r2SCAN run on Pd4Sn6Sr (space group No. 121) finished: mean Bader charge (Sr) = 1.39 e, mean Bader charge (Pd) = -0.67 e, mean Bader charge (Sn) = 0.22 e
r2SCAN run on N5U3 (space group No. 15) finished: volume = 14.3 Å³/atom
r2SCAN run on N6Sc5Y (space group No. 12) finished: highest phonon frequency = 673 cm-1, highest longitudinal phonon frequency at gamma = 647 cm-1, mean phonon frequency = 360 cm-1, Debye temperature of the mean phonon frequency = 691 K, widest phonon gap = 0 cm-1, zero point energy = 67.0 meV/atom
r2SCAN+rVV10 run on MgS4Sb2 (space group No. 12), at 600 K finished: median free path (heat carriers) = 11 nm, median speed (heat carriers) = 2.2 km/s, median lifetime (heat carriers) = 5.0 ps
r2SCAN run on GeLa32N31 (100) (space group No. 221) finished: surface energy = 0.57 J/m2
HSE06 run on Cs2InBr5 (space group I4mm) finished: calculated band gap = 3.64 eV
r2SCAN+U run on CrF6Sr (space group No. 12) finished: bulk modulus = 68 GPa
HSE06 run on NaO4PZn (space group No. 14), O self-interstitial (O_{i}) finished: transition level above valence band (+1/0) = 0.73 eV, transition level below conduction band (+1/0) = 5.14 eV, transition level above valence band (0/-2) = 3.70 eV, transition level below conduction band (0/-2) = 2.17 eV